First-principles data

DFT-HSE06 gives a Cᵢ center in a-Sc₄₀O₆₀ (at.%) (remark: this method failed its lab check; a learned potential made the glass) a standard deviation of the (+4/+3) charge transition level above the VBM across sites of 0.26 eV, a standard deviation of the (+3/+2) charge transition level above the VBM across sites of 0.46 eV, a standard deviation of the (+2/+1) charge transition level above the VBM across sites of 0.19 eV, a standard deviation of the (0/-1) charge transition level above the VBM across sites of 0.38 eV, a standard deviation of the (-1/-2) charge transition level above the VBM across sites of 0.42 eV and a standard deviation of the (-2/-3) charge transition level above the VBM across sites of 0.24 eV.
DFT-r2SCAN gives tetragonal Ba₅AgIn₂ [I4/mcm] a per-atom electron population of the occupied In(5p) states of 3.2 and an occupied In 5p band center relative to the Fermi level of -0.92 eV.
r2SCAN+rVV10 gives monoclinic C₄H₃BrClN₃ [P2₁/c] an E_hull of 211 meV per atom, a cohesion energy of 4.66 eV atom⁻¹ and a D_calc of 2.24 g/cm³.
DFT-r2SCAN predicts that rhombohedral Ga₇Sb₅As₂ [R3m] (at a pressure of 1 GPa) (remark: without LO-TO splitting) has a highest phonon wavenumber at q = 0 (without LO–TO splitting) of 260 cm⁻¹.